Simulation summary

## Bi<sub>2</sub>MnO<sub>6</sub>Zn (R3), Hg<sub>Zn</sub>, 1 of 4 replaced
r2SCAN meta-GGA results
cell spin magnetic moment: 12 μ_B
maximum spin magnetic moment on a single atom: 2.618 μ_B

## Zn<sub>2</sub>Zr (P6/mmm)
r2SCAN meta-GGA results
bare intraband plasma frequency ħω_p: 4.47 eV
minimum unscreened plasma energy over polarizations: 4.26 eV
energy of the lowest-lying plasmon: 15.29 eV
solar absorptance of an opaque sample: 49 %
T<sub>vis</sub> of a 10 nm film: 32 %
width of the hyperbolic region: 0.00 eV

## Cu<sub>3</sub>NbS<sub>2</sub>Te<sub>2</sub> (Cmm2)
r2SCAN meta-GGA results
maximum thickness-shear electromechanical coupling coefficient k²: 1.7 %
maximum e<sub>31</sub>,f: 0.17 C/m²
highest piezoelectric harvester figure of merit: 0.41 GPa

## Li<sub>2</sub>SnSrTe<sub>4</sub> (I-42m)
r2SCAN meta-GGA results
harmonic average of the effective mass of holes over crystal directions: 0.506 m_e
highest zone-center phonon frequency of the computed cell: 301.9 cm^-1

## B<sub>6</sub>CrO<sub>18</sub>ScSr<sub>6</sub> (R-3)
r²SCAN+U results
cell volume per atom: 12 Å^3/atom

## tephroite (manganese orthosilicate)
PET-OMATPES (a learned potential that was trained on r²SCAN), at its own relaxed structure and not DFT's results
E<sub>f</sub>: -2.4 eV atom⁻¹
expt.: formation enthalpy -1728 kJ/mol (tephroite, 298 K)

## BaMg3Au2 (P6/mmm)
r2SCAN meta-GGA results
remark: metallic, and in good metals electrons carry most of the heat
bulk-to-shear modulus ratio: 2.26
longitudinal sound velocity: 3.44 km s⁻¹
transverse sound velocity: 1.81 km s⁻¹
v<sub>m</sub>: 2.03 km s⁻¹
θ<sub>Debye</sub>: 208 K
minimum lattice thermal conductivity κ<sub>min</sub>: 0.47 W/(m K)

## La8In3Ga (Cmc21)
r2SCAN meta-GGA results
E<sub>f</sub>: -0.5 eV atom⁻¹